DFT results

| crystal | symmetry | method | result |
|---|---|---|---|
| orthorhombic Cu2HgGeSe3Te | Aem2 | PBEsol | unit cell volume (Z = 4) 768.6 Å³ |
| cubic Sc12Ni6Au | Im-3 | r2SCAN | cell volume (38 atoms) 712.5 Å³ |
| wurtzite HgTe | - | PBE | unit-cell volume (Z = 2) 146.6 Å³; volume per atom 36.64 Å³ |
| wurtzite LiBr | P6_3mc | PBEsol | volume of the unit cell 97.94 Å³; number of formula units Z 2 |